{"compound": "KNa2AsO4", "space_group": "I-42m, No. 121", "method": "r2SCAN meta-GGA", "effective hole mass parallel to the ab plane [m0]": 8.7, "hole effective mass along the c axis [m0]": 6.6}